Calculated properties

LAK predicts that V2O (P-3m1, No. 164) has a cell volume of 32.31 Å³, a number of formula units Z of 1 and a volume per atom of 10.77 Å³. SevenNet-0 (machine-learned potential) predicts that NbTi2C3 (P-3m1, No. 164) has a cell volume (6 atoms) of 63.77 Å³. r2SCAN+D4 gives SbCl3F6 (P21/c) a cell volume (40 atoms) of 748.0 Å³ and a volume per atom of 18.70 Å³. r2SCAN+U predicts that La2Ga2VO7Br (P4bm, No. 100) has a cell volume of 399.4 Å³, a number of formula units Z of 2 and a volume per atom of 15.36 Å³. SCAN+rVV10 gives perovskite potassium tantalum oxide a cell volume of 62.98 Å³ and a number of formula units Z of 1. PBE gives CoAg (P4/nmm, No. 129) a cell volume of 57.92 Å³, a number of formula units Z of 2 and a volume per atom of 14.48 Å³. PET-OMat-S (machine-learned potential) predicts that Lu4SiSe3 (I4/mmm, No. 139) has a cell volume (16 atoms) of 363.6 Å³. r2SCAN predicts that hexagonal delafossite copper scandium oxide has a cell volume (Z = 2) of 101.7 Å³ and a volume per atom of 12.71 Å³. r2SCAN predicts that Ga2V3S6 (P-3m1, No. 164) has a cell volume (11 atoms) of 207.5 Å³. vdW-DF-cx predicts that OsSnS (Pmn21, No. 31) has a cell volume (6 atoms) of 109.9 Å³ and a volume per atom of 18.31 Å³. LDA predicts that BaIr2BAs (I4mm, No. 107) has a cell volume (10 atoms) of 184.8 Å³. PBEsol gives Hf2Mo2N3 (R3m) a cell volume (hexagonal axes, Z = 3) of 251.6 Å³ and a volume per atom of 11.98 Å³. PBEsol predicts that Fe7Cr6 (R-3m) (remark: doubtful) has a cell volume (hexagonal axes) of 419.0 Å³, a number of formula units Z of 3 and a volume per atom of 10.74 Å³. HISS gives HfSi2 (hafnium disilicide) (P6222, No. 180) a cell volume (Z = 3) of 142.8 Å³. PBE predicts that ThSnTe (I4/mmm, No. 139) has a cell volume (Z = 4) of 358.3 Å³. r2SCAN+rVV10 predicts that HgPd2Te6 (R-3) has a cell volume (hexagonal axes, 27 atoms) of 696.9 Å³. r2SCAN gives Ti4CoHg3 (P4/mmm, No. 123) a cell volume of 139.0 Å³ and a number of formula units Z of 1. r2SCAN+D4 gives Ge(NH2)2F2 (C2/m, No. 12) a cell volume of 145.3 Å³ and a number of formula units Z of 2. PBE gives TiRu2Al (P4/mmm, No. 123) a cell volume (Z = 1) of 56.24 Å³. r2SCAN gives TiAuAl (P63/mmc, No. 194) a cell volume of 98.22 Å³ and a number of formula units Z of 2. MS-B86bl predicts that In3AlSb4 (P4/mmm) has a cell volume (8 atoms) of 215.9 Å³ and a volume per atom of 26.98 Å³. PBEsol predicts that Ba2CoNi3P8 (P-4m2) has a cell volume of 239.1 Å³ and a number of atoms in the cell of 14. rev-vdW-DF2 predicts that HfSnS4 (P-3m1, No. 164) has a cell volume of 270.4 Å³ and a number of atoms in the cell of 12. PBEsol predicts that InZrN2 (Fd-3m, No. 227) has a cell volume of 789.6 Å³ and a number of atoms in the cell of 64.